{"formula": "CdZnTe2", "sg": "Cm", "case": "interstitial Cd, in the growth that favours it most", "xc": "r2SCAN+rVV10 with HSE06 band edges", "formation energy (E_F = E_g/2) [eV]": 1.76}
{"formula": "CaBi2HfO6", "sg": "R3, #146", "case": "O-site vacancy (V_O), Wyckoff position 9b at (0.03, 0.75, 0.61), most favourable chemical potential limit for the defect", "xc": "r2SCAN with HSE06 band edges", "remark": "further charges may be stable", "formation energy (E_F = E_g/2) [eV]": 1.35}